Calculated properties

compound & space group & theory & result \\
\hline
YAu$_3$ & Pmmn, No. 59 & r2SCAN+rVV10 & volume of the unit cell 155.9 Å³; number of atoms in the cell 8 \\
BaCu2Te2 & Pnma & HSEsol & unit cell volume (20 atoms) 502.6 Å³ \\
La$_3$InTe$_6$ & R3m, No. 160 & r2SCAN+D3(BJ) & cell volume V (hexagonal axes) 1126 Å³; number of atoms in the cell 30 \\
WC-type MoN & P-6m2 & PBEsol & unit cell volume 19.83 Å³; number of atoms in the cell 2 \\